Computed values

Within r2SCAN meta-GGA, Ba5Zr2P3 (P4/mmm) is found to have a calculated electronic band gap of 0.00 eV.

Within r²SCAN+rVV10, monoclinic C₁₂H₁₈N₄O₆ (P2₁/c) is found to have a C 2p orbital occupancy per atom of 2.6, a carbon 2p band centre (filled states only, valence band top at zero) of -5.06 eV, a H 1s orbital occupancy per atom of 0.6, a hydrogen 1s band centre (filled states only, valence band top at zero) of -5.01 eV, an O 2p orbital occupancy per atom of 4.4 and an oxygen 2p band centre (filled states only, valence band top at zero) of -4.62 eV.

Within r2SCAN meta-GGA, Y3Sc (Pmm2) is found to have a Sc atomic magnetic moment μ(Sc) of 0.61 Bohr magnetons.

Se on As's site in Cu6As4S9 (P1) (site 1a at 0.87 0.29 0.37, in the growth that favours it most) was studied in r²SCAN with HSE06 band edges (remark: further charges may be stable), where its formation energy in the 0 charge state with the Fermi level at the valence band maximum equals 1.64 eV and its formation energy in the -1 charge state with the Fermi level at the valence band maximum equals 1.74 eV.

Within r²SCAN+rVV10, C18H20N2 (P21/c) is found to have a NN C–H separation of 1.08 Å, a NN C–N separation of 1.28 Å and a shortest C–C distance of 1.39 Å.

monoclinic Al₂Zr₂Se₃S₃ (Pm) was studied in HSE06 hybrid DFT, where its calculated electronic band gap equals 0.00 eV.

Within r2SCAN meta-GGA, hexagonal CaAgSn (P6̄m2) is found to have an Ag 4d orbital occupancy per atom of 9.8, a centre of gravity of the occupied Ag 4d states with respect to the Fermi energy of -5.22 eV, a Sn 5s orbital occupancy per atom of 1.6, a centre of gravity of the occupied Sn 5s states with respect to the Fermi energy of -7.53 eV, a Sn 5p orbital occupancy per atom of 3.7 and a centre of gravity of the occupied Sn 5p states with respect to the Fermi energy of -2.26 eV.

orthorhombic CaNiAl₄ (Cmcm) was studied in r2SCAN meta-GGA, where its Re(ε) at 633 nm equals -5.7 and its imaginary part of the dielectric function at 633 nm equals 23.